TiTa5Pt2 [P-4m2] / PBEsol+DMFT / Sommerfeld coefficient: 12.944 mJ/(mol K²)
CuBrCl [P21/m], on the lattice of AgBrCl / PBEsol+DMFT / Sommerfeld coefficient: 6.291 mJ/(mol K²)
tetragonal CaRuC [No. 129] / PBEsol+DMFT / Sommerfeld coefficient: 3.294 mJ/(mol K²)
tetragonal TaAu6Ni [No. 123] / PBEsol+DMFT / Sommerfeld coefficient: 29.856 mJ/(mol K²)